DFT results

- rhombohedral lead carbonate (R3m, rhombohedral): a fit to the RPA's screening (on r2SCAN's bands) inverse screening length 1.35 Å⁻¹
- tetragonal PdCs2Cl2F4 (I4/mmm, tetragonal): DFT-r2SCAN frequency of the highest optical mode at q = 0 neglecting LO–TO splitting 569 1/cm, strongest Raman mode frequency 296 1/cm, Raman scattering efficiency of the strongest peak above 50 cm⁻¹ 1628.8 10⁻⁹ per cm and steradian, total Raman scattering efficiency above 50 cm⁻¹ (excluding LO modes) 2368.1 10⁻⁹ per cm and steradian, integrated intensity of the strongest Raman peak relative to the total above 50 cm⁻¹ (LO modes excluded) 69 %
- orthorhombic lithium antimonate (Pnna, orthorhombic): DFT-HSE06 theoretical min. direct gap 4.38 eV, density ρ 5.43 g/cm^3, formation energy with respect to competing phases -56 meV per atom
- orthorhombic TiZr2Si6 (Cmcm, orthorhombic): DFT-r2SCAN density ρ 4.63 g/cm^3, formation energy with respect to competing phases 10 meV per atom, cohesive energy per atom 5.51 eV/atom, total density of states (TDOS) at E_F 0.23 per eV per atom